DFT results

triclinic C₈H₅BF₃IO₄ (space group P1̄, no. 2) was studied in r²SCAN+rVV10, where its convex hull distance ΔE_hull equals 388 meV/atom, its energy of cohesion equals 5.03 eV/atom, its density equals 2.41 g cm⁻³ and its DFT+SOC formation energy equals -0.705 eV/atom.

Pm-3m Na3OCl(110) on R3m BaTiO3(11-20) was studied in r²SCAN+rVV10 with HSE06 band edges, where its valence band lineup (film measured from the substrate) equals 2.27 eV and its conduction band lineup (film measured from the substrate) equals 2.26 eV.

monoclinic Ba₂Cu₂Sn (space group C2/c, no. 15) was studied in r2SCAN meta-GGA, where its reflectance at a wavelength of 450 nm equals 42 %, its reflectance at a wavelength of 550 nm equals 49 %, its reflectance at a wavelength of 633 nm equals 56 % and its reflectance at a wavelength of 650 nm equals 57 %.

Within r²SCAN+rVV10 shifted to the HSE06 gap, ZrTeS4 (space group P2/m) is found to have a long-wavelength refractive index of 3.45, an optical dielectric constant of 11.9, a n(589 nm) of 4.62, a long-wavelength Δn of 1.028, a birefringence at 589 nm of 2.027 and a lowest photon energy with direct absorption coefficient α_dir ≥ 1 μm⁻¹ of 1.65 eV.